Calculated properties

1. TaBeB (space group I41md), (105) surface: r²SCAN specific surface energy 3.8 J/m²
2. VIr on O-terminated diamond(110): r²SCAN specific interfacial energy -2.39 J/m²